First-principles data

delafossite CuFeO2 [R-3m]
functional: PBE+D3
spin moment of Fe: 3.55 μB
measured: ordered moment = 4.4 μB (delafosite, for Fe)